First-principles data

Formula & Symmetry & System & Theory & Remark & Conduction-band effective mass [m_0] & experiment \\
\hline
Th2H2Se3 & Immm & - & r2SCAN meta-GGA & - & 1.00 & - \\
Mg3NbN3 & Cmcm & - & HSE06 hybrid DFT & - & 0.05 & - \\
C5H5BO4 & P2_1/c & - & r2SCAN+rVV10 & - & 10.00 & - \\
C10H10Br2CdN6O2 & P-1 & at the lattice parameters of C10H10Cl2CdN6O2 & r2SCAN+D3(BJ) & doubtful & 3.73 & - \\
ZnSb & P21/c & - & r2SCAN+rVV10 & - & 0.11 & ZnSb (Pbca): electron mass 0.15 m_e (density-of-states) \\
C14H17N5O & P-1 & - & r2SCAN+rVV10 & - & 15.00 & - \\
Na2AgYBr6 & R3 & - & r2SCAN+rVV10 & - & 0.97 & - \\
Mg2Si2P2SbAs & P1 & - & rMS-RPBEl & - & 0.31 & - \\
CuCN & P6mm & - & BLYP & doubtful: it relaxed to a cell whose proportions differ from the given one's by over 8% & 0.47 & - \\
CS2 & P42/mnm & - & rev-vdW-DF2 & doubtful & 1.11 & - \\
C5H8Te3 & C2/c & under an applied pressure of 4 GPa & rVV10 & - & 0.41 & - \\
Li3TbDy2Se6 & C2/m & - & r2SCAN meta-GGA & - & 0.44 & - \\
Mg2CdZnTe4 & Cm & -1.5% [001] uniaxial strain & GLLB-SC & - & 0.18 & - \\
CaAl12Si4O27 & P-3 & - & r2SCAN meta-GGA & - & 0.47 & - \\
SnSeS & Pmn2_1 & - & r2SCAN+rVV10 & - & 0.36 & - \\
Na2Li2OsO6 & P-31m & - & r2SCAN meta-GGA & - & 1.90 & - \\
PdZrTe2 & P3m1 & - & r2SCAN+rVV10 & - & 1.10 & - \\
LiPd2O4 & Imma & - & r2SCAN meta-GGA & - & 0.94 & - \\
Tl3U2VS6 & C2/m & - & r2SCAN meta-GGA & - & 2.40 & - \\
Tl2Sc2TeS6 & C2/m & - & r2SCAN+rVV10 & - & 0.36 & - \\
C14H24LiP & P-1 & - & r2SCAN+rVV10 & - & 1.40 & - \\
C34H30N4S2 & P-1 & - & r2SCAN+rVV10 & - & 2.80 & - \\
elpasolite Rb2KScF6 & Fm-3m & - & r2SCAN meta-GGA & - & 0.54 & - \\
Na2PbPuCl8 & P2/m & - & r2SCAN+rVV10 & - & 42.00 & - \\